DFT results

Nb2Au3 (#71)
functional: r2SCAN+SOC
cell volume (Z = 2): 172.8 Å³

Zn4SnGeSi2O12 (#146)
functional: DFT (PBEsol)
cell volume (hexagonal axes): 592.2 Å³
number of formula units Z: 3